Calculated properties

When tetrafluorosilane [I-43m] is calculated with rev-vdW-DF2 (remark: doubtful: two programs disagree under rev-vdW-DF2), the cell volume V is 158.4 Å³ and the number of atoms in the cell is 10.

When indium(III) antimonide-I is calculated with PBE+D3(BJ), the cell volume V (Z = 4) is 283.7 Å³.

When Pt6Co5Si [Cmmm] is calculated with r²SCAN, the cell volume V is 322.6 Å³, the number of atoms in the cell is 24 and the volume per atom is 13.44 Å³.

When PdIn2 [I4/mcm] is calculated with BLYP, the cell volume V (Z = 4) is 275.1 Å³.

We ran GGA-PBEsol on Ni2SbAs [P-6m2] and found that its cell volume V is 61.56 Å³ and its number of formula units Z is 1.

We ran r²SCAN on Au4Be3 [P4/mmm] and found that its cell volume V (14 atoms) is 188.3 Å³ and its volume per atom is 13.45 Å³.

We ran DFT-LDA on CrRh2Pb [I4/mmm] and found that its cell volume V (8 atoms) is 120.0 Å³ and its volume per atom is 15.00 Å³.

When Ba3AlAs3 [Cmce] is calculated with r²SCAN, the cell volume V (Z = 8) is 1844 Å³ and the volume per atom is 32.93 Å³.

When Ga4TeSe3 [P3m1] is calculated with PBE+D3, the cell volume V is 214.4 Å³ and the number of formula units Z is 1.

We ran rVV10 on stannite-type CZGSe and found that its cell volume V is 369.4 Å³ and its number of formula units Z is 2.

When MnPt2Cu [P4/mmm] is calculated with r²SCAN, the cell volume V is 56.44 Å³ and the number of formula units Z is 1.

When Au2Al2SeS3 [C2] is calculated with r²SCAN, the cell volume V (16 atoms) is 350.1 Å³ and the volume per atom is 21.88 Å³.